Simulation summary

Q: What does r2SCAN + SOC give for ZrSe₃ (P2₁/m) (remark: The undoped crystal's own electrons and holes change the coefficient by 10 μV/K or more up to 10¹⁸ per cm³ at 600 K and up to 10¹⁹ at 900 K, and the second set's often at heavier doping and lower temperature too. Those values, of which some even have their sign reversed, hang on the gap, and on giving electrons and holes the same relaxation time. r2SCAN usually makes a gap too narrow. HSE06 gives these bands a gap of 0.93 eV)?
A: The S_undoped(300 K) with DOS scattering is -28 uV/K, the S_undoped(600 K) with DOS scattering is -143 uV/K and the S_undoped(900 K) with DOS scattering is -160 uV/K.

Task: estimate the SevenNet-0 (machine-learned potential) result for BaScB2O6 (R-3).
Answer: V/N 13.6 Å3/atom

Q: What does r2SCAN+rVV10 give for BeCdAs4 (F222)?
A: The magnetic moment is 0.00 μB per atom.

Task: estimate the PBEsol result for Mg3Pt2ZnSi2 (P3m1).
Answer: intrinsic resistivity at 300 K 21.5 micro-ohm cm